Simulation summary

| Crystal | Symmetry | Case | Theory | Result | observed |
|---|---|---|---|---|---|
| monoclinic RhCuBr6 | C2/m, No. 12 | - | HSE06 | calculated band-gap energy 0.00 eV | - |
| LiAc2TcO6 | P21/c | - | r²SCAN shifted to the HSE06 gap | refractive index n (λ → ∞) 2.44; ε∞ 5.98; static electronic birefringence 0.307; birefringence at 589 nm 2.217; optical absorption edge at 1 μm⁻¹ (direct transitions only) 1.66 eV; calculated absorption onset energy minus bandgap 0.07 eV | - |
| monoclinic Zn6Au3Cu | P21/m, No. 11 | - | r2SCAN | ρλ along the worst axis 12.4 ×10⁻¹⁶ Ω m² | - |
| tetragonal GaPtLaMg2 | I4mm, No. 107 | - | PBEsol | unit cell dimension a 4.188 Å; length of lattice vector c 12.32 Å; ρ 6.955 g/cc; mean nearest-neighbour distance 2.748 Å | - |
| tetragonal Fe2Cu2Sr3O5Se2 | I4/mmm, No. 139 | - | r2SCAN | square root of the per-axis mean-square displacement (MSD) of Sr at 0 K 0.042 Å; square root of the per-axis mean-square displacement (MSD) of Cu at 0 K 0.057 Å; square root of the per-axis mean-square displacement (MSD) of Fe at 0 K 0.039 Å; square root of the per-axis mean-square displacement (MSD) of O at 0 K 0.061 Å; square root of the per-axis mean-square displacement (MSD) of Se at 0 K 0.042 Å | - |
| Zr4V3CrAs4 | Pm | - | r2SCAN | shear modulus G 91 GPa; modulus of elasticity in tension 224 GPa | - |
| orthorhombic AlAu2BaGe | F222, No. 22 | - | PET-OMat-S (machine-learned potential) | highest Γ-point phonon frequency of the simulation cell 216.5 cm⁻¹ | - |
| monoclinic C3H10NBr | P21/m, No. 11 | - | r²SCAN+rVV10 | E_hull 94 meV per atom; E_coh per atom 3.79 eV atom⁻¹; ρ 1.74 g/cc | - |
| cubic ordered Ba0.25Sr0.75F2 | Pm-3m, No. 221 | point defect Ba_i | r²SCAN with HSE06 band edges | trap level Et − Ev (2+/+) 7.17 eV; trap depth Ec − Et (2+/+) 1.45 eV | - |
| Y3GaC3 | Pmma | - | r2SCAN | average interband dielectric loss factor ε″ over the 800–2500 nm band 17 | - |
| tetragonal Al2Ca4N(110) surface | I41/amd, No. 141 | 8.5 Å film | r²SCAN+D3(BJ)-ATM | calculated band-gap energy 0.00 eV | - |
| CuPt-ordered In0.5Ga0.5P | - | - | r2SCAN | wavenumber of the highest-lying longitudinal polar phonon 380 cm⁻¹ | In0.5Ga0.5P (R3m): zone-centre LO phonon 380 cm⁻¹ (film, GaP-like LO mode, spontaneously ordered alloy, approximate, Raman scattering) |